First-principles data

Calculations on Ti₄ON₄ in I4/m, tetragonal (wavelength: 555, thickness: 200) with PBEsol, for the best-conducting or the mean polarisation (remark: above a zero of ε1 at 2.01 eV that is too damped to count) yield an energy ħω_pl of the lowest plasma resonance (highest-conductivity or mean polarisation) of 12.65 eV.